Q: What does HSE06 hybrid DFT give for Rb2SiS3 (C2/m)?
A: The theoretical band gap is 3.91 eV.

Task: estimate the PBEsol+DMFT result for a (010)-oriented PtRh3Mn surface (P2_1/m) (t_film = 7.6 Å) (remark: not the ground state).
Answer: theoretical band gap 0.00 eV